DFT results

P4/nmm SnO(001) on P43212 Cu2S(101) by r2SCAN+rVV10 with HSE06 band edges => valence offset (film less substrate) 0.0736 eV, conduction offset (film less substrate) -1.00 eV
Fm-3m NaI(100) on Fd-3m Si(110), fit 3 by r2SCAN+rVV10 with HSE06 band edges => valence offset (film less substrate) -1.86 eV, conduction offset (film less substrate) 1.49 eV
Fdd2 Sr3As4(110) on F-43m ZnS(100) by r2SCAN+rVV10 with HSE06 band edges => valence offset (film less substrate) 1.02 eV, conduction offset (film less substrate) -1.26 eV
film of La2Si2O7(011) [P21/c] on Si(110) [Fd-3m] by r2SCAN+rVV10 with HSE06 band edges => valence offset (film less substrate) -2.55 eV, conduction offset (film less substrate) 3.28 eV
F-43m AlP(110) on F-43m CuCl(110) by r2SCAN+rVV10 with HSE06 band edges (remark: this method missed its lab check) => valence offset (film less substrate) 0.18 eV, conduction offset (film less substrate) 0.08 eV
Pnma La2TiO5(100) on P4/nmm BiOBr(001) by r2SCAN+rVV10 with HSE06 band edges => valence offset (film less substrate) -0.113 eV, conduction offset (film less substrate) 2.19 eV
film of Si3N4(10-10) [P31c] on GaSe(0001) [P63/mmc] by r2SCAN+rVV10 with HSE06 band edges => valence offset (film less substrate) -0.27 eV, conduction offset (film less substrate) 4.08 eV
film of YNiBi(110) [F-43m] on CuInTe2(110) [I-42d] by r2SCAN+rVV10 with HSE06 band edges => valence offset (film less substrate) 0.78 eV, conduction offset (film less substrate) 0.17 eV
F-43m AlP(110) on P-4m2 Si3Ge(112) [diamond structure (110)], fit 2 by r2SCAN+rVV10 with HSE06 band edges (remark: this method missed its lab check) => valence offset (film less substrate) -1.34 eV, conduction offset (film less substrate) 0.10 eV
film of CuCrO2(1-102) [R-3m] on ZrO2(110) [Fm-3m] by r2SCAN+rVV10 with HSE06 band edges => valence offset (film less substrate) 1.98 eV, conduction offset (film less substrate) 0.244 eV
film of Zr2N2S(0001) [P63/mmc] on ZnO(10-10) [P63mc] by r2SCAN+rVV10 with HSE06 band edges => valence offset (film less substrate) 1.57 eV, conduction offset (film less substrate) 0.48 eV
film of BaF2(111) [Fm-3m] on Mg3Sb2(0001) [P-3m1], fit 2 by r2SCAN+rVV10 with HSE06 band edges => valence offset (film less substrate) -6.39 eV, conduction offset (film less substrate) 1.93 eV